Calculated properties

| Formula | Symmetry | System | Functional | Remark | Result |
|---|---|---|---|---|---|
| monoclinic As1 Bi1 Se3 | P2$_{1}$/m, no. 11 | n-type conduction | HSE06 with spin–orbit coupling | - | maximum power factor per unit relaxation time (PF/τ) for Seebeck magnitudes ≥ 100 μV/K at 300 K 5.6 ×10¹⁰ W/(m K² s) |
| Sc4SnBiO | Cmcm | - | DFT-r2SCAN | - | Bi 6s orbital occupancy per atom 1.6; centroid of the occupied Bi 6s PDOS (E$_{F}$ = 0) -11.89 eV; Bi 6p orbital occupancy per atom 4.0; centroid of the occupied Bi 6p PDOS (E$_{F}$ = 0) -3.43 eV; O 2p orbital occupancy per atom 4.9; centroid of the occupied O 2p PDOS (E$_{F}$ = 0) -6.59 eV |
| orthorhombic Ce1 Pd1 Sn1 | Pnma, no. 62 | - | DFT-r2SCAN | - | bulk modulus B 82 GPa |
| rhombohedral Au1 O2 Sc1 | R$\bar{3}$m, no. 166 | - | DFT-r2SCAN | - | avg. on-site spring constant k of Au 167 N/m; avg. on-site spring constant k of Sc 223 N/m; avg. on-site spring constant k of O 203 N/m |
| orthorhombic Au1 Np1 Sr1 Te3 | Cmcm, no. 63 | - | r2SCAN+rVV10 | - | spacing between the uppermost valence band and the next one of like spin 0.04 eV |
| Ge7Si9 | Pm | electrons | r2SCAN with spin–orbit coupling | The undoped crystal's own electrons and holes change the coefficient by 10 μV/K or more up to 10¹⁸ per cm³ at 600 K and up to 10¹⁹ at 900 K, and the second set's often at heavier doping and lower temperature too. Those values hang on the gap, and on giving electrons and holes the same relaxation time. r2SCAN usually makes a gap too narrow. HSE06 gives these bands a gap of 0.95 eV | Seebeck coefficient at 900 K and a carrier concentration of 1e+18 cm⁻³ -140 uV/K; Seebeck coefficient at 900 K and a carrier concentration of 1e+19 cm⁻³ -412 uV/K; Seebeck coefficient at 900 K and a carrier concentration of 1e+20 cm⁻³ -255 uV/K; Seebeck coefficient at 900 K and a carrier concentration of 1e+21 cm⁻³ -106 uV/K |
| tetragonal Cd2 O1 Te1 | I$\bar{4}$2d, no. 122 | - | r2SCAN+rVV10 | - | crystal density 6.53 g/cm³; signed distance to the hull of all other phases (positive above) 131 meV per atom; cohesion energy 2.79 eV atom⁻¹ |
| trigonal Ba1 La4 O15 Ti4 | P$\bar{3}$c1, no. 165 | - | DFT-r2SCAN | - | energy offset between the first and second valence bands 0.00 eV |
| rhombohedral Co1 Ni2 Sr1 | R$\bar{3}$m, no. 166 | - | DFT-r2SCAN | - | bulk modulus B 73 GPa |
| film of LaSeF(0001) on CaSO$_{4}$(100) | - | - | r2SCAN+rVV10 with HSE06 band edges | - | ΔE$_{v}$ (LaSeF relative to CaSO$_{4}$) 3.86 eV; ΔE$_{c}$ (LaSeF relative to CaSO$_{4}$) -1.91 eV |
| Zr5SnGe2 | I4/mcm | - | DFT-r2SCAN | - | DOS at E$_{F}$ with SOC 0.88 per eV per atom |
| tetragonal Be1 Te2 Zn1 | P$\bar{4}$m2, no. 115 | - | r2SCAN+rVV10 | - | ratio of bulk to shear moduli (K/G) 1.75; compressional wave velocity 4.28 km s⁻¹; sound velocity v$_{T}$ (shear mode) 2.43 km s⁻¹; average acoustic velocity 2.71 km s⁻¹; Θ$_{D}$ 275 K; theoretical minimum κ$_{L}$ 0.59 W/m-K |
| tetragonal Al2 Si1 Ti1 | I4/mmm, no. 139 | - | DFT-r2SCAN | - | ΔH$_{f}$ -0.41 eV atom⁻¹ |
| monoclinic Rb2 S3 Th1 | C2/m, no. 12 | - | r2SCAN+rVV10 | - | electron density-of-states effective mass 1.4 mₑ; effective density of states in the conduction band at 300 K 4e+19 cm^-3; splitting between the lowest and second-lowest conduction bands 0.20 eV; effective hole mass 2.4 mₑ; hole DOS mass m$_{dh}$ 2.5 mₑ; effective density of states in the valence band at 300 K 1e+20 cm^-3 |
| tetragonal Al2 Mo1 Ti1 | P4/mmm, no. 123 | - | DFT-PBEsol | - | average DOS within approximately ±0.2 eV of the Fermi level 0.606 states/eV per atom; average electron speed at the Fermi level 3.906 10⁵ m/s |
| rhombohedral C2 W1 Zr2 | R3m, no. 160 | - | DFT-HSE06 | without LO-TO splitting | highest phonon wavenumber at q = 0 (without LO–TO splitting) 633 cm-1 |
| Sr2MnAlO5 | Ima2 | at 600 K | r2SCAN+U | - | force from third-order IFCs as % of that from second-order IFCs at classical thermal displacements 22; Γ$_{4ph}$ as a percentage of Γ$_{total}$ for heat-carrying phonons 23; percentage contribution of tunneling to thermal conductivity 39 |
| orthorhombic Cu1 Mg5 Pt6 | Immm, no. 71 | - | DFT-r2SCAN | - | 44 component of the elastic stiffness tensor in Voigt notation 87.0 GPa; 55 component of the elastic stiffness tensor in Voigt notation 91.5 GPa; 66 component of the elastic stiffness tensor in Voigt notation 87.8 GPa |
| tetragonal Cu1 Mg2 Sc2 | I4/mmm, no. 139 | - | DFT-r2SCAN | - | NN Sc–Cu separation 2.79 Å; shortest Mg–Mg bond length 3.08 Å |
| orthorhombic Ba1 N2 Si1 | Cmce, no. 64 | - | DFT-r2SCAN | - | crystal density 5.27 g/cm³; signed distance to the hull of all other phases (positive above) -133 meV per atom; cohesion energy 5.44 eV atom⁻¹ |
| V4O3F9 | P1 | - | r2SCAN+U | - | ΔH$_{f}$ -2.94 eV atom⁻¹ |
| rhombohedral Li4 Pa1 Te8 Y3 | R$\bar{3}$m, no. 166 | - | r2SCAN+rVV10 | - | net spin moment 0.00 μ_B/atom |
| tetragonal Nb1 Ta2 | I4/mmm, no. 139 | (100) face, film thickness 6.6 Å | r2SCAN+SOC | doubtful: it includes the strain energy of another functional's geometry | surface formation energy 2.83 J/m^2 |
| orthorhombic Gd1 O4 Pa1 | Pmmn, no. 59 | - | a search for hops corrected in HSE06 (with a learned potential, which alone relaxed some or all structures) | here with no correction for the supercell's size | energy barrier for interstitial hydrogen migration in three dimensions with the HSE06 hybrid functional 0.81 eV |
| hexagonal Cu1 Ir1 Mg3 Pt1 Y3 | P$\bar{6}$, no. 174 | - | DFT-r2SCAN | - | unscreened free-carrier plasma energy ħω_p 3.43 eV; smallest principal Drude plasma energy ħω_p 2.71 eV; energy of the lowest plasmon mode 12.33 eV; localised surface plasmon Q factor (−ε$_{1}$/ε$_{2}$) for 633 nm light 0.34; total solar absorptance of an opaque surface 36 %; VLT (10 nm film) 27 % |
| trigonal As2 La1 Pt2 Sr1 | P$\bar{3}$m1, no. 164 | - | DFT-r2SCAN | - | unscreened free-carrier plasma energy ħω_p 3.63 eV; smallest principal Drude plasma energy ħω_p 0.57 eV; energy of the lowest plasmon mode 13.56 eV; total solar absorptance of an opaque surface 53 %; VLT (10 nm film) 48 %; width of the photon-energy range with hyperbolic dispersion 0.33 eV |
| substitutional Ga on the Ge site at the NiGe(010)/Ge(001) interface | - | sheet concentration of 1.55×10¹⁴ atoms/cm² | DFT-HSE06 | an idealized interface; the same calculation in r2SCAN failed its lab check | energy of segregation from the germanium interior to the interface -0.80 eV; segregation energy from bulk NiGe -0.14 eV; partitioning energy (bulk NiGe minus bulk Ge) -0.66 eV |
| Y6BiTe5 | C2/m | - | r2SCAN+rVV10 | - | Re(ε) at 633 nm 0.93; imaginary part of the dielectric constant at a wavelength of 633 nm 2.8 |
| Rb2Ge4O7 | P-3m1 | - | r2SCAN with spin–orbit coupling | - | spin splitting of the valence band 0.00 meV; α (VB spin splitting) 0.00 eV Å; spin-splitting energy ΔE (CB) 0.00 meV; conduction band spin splitting parameter α$_{c}$ 0.00 eV Å |
| I41/amd Sn(110) on R-3m ScAlCO(01-12) | - | - | r2SCAN+rVV10 | this method failed a lab check: work of separation | ideal work of separation (W$_{sep}$) 1.34 J/m^2 |
| Rb3FeBr5 | Ibam | - | r2SCAN+U+rVV10 | - | ΔH$_{f}$ -1.62 eV atom⁻¹ |
| rocksalt ZnTe | - | - | DFT-HSE06 | doubtful | average electron speed at the Fermi level 6.386 10⁵ m/s |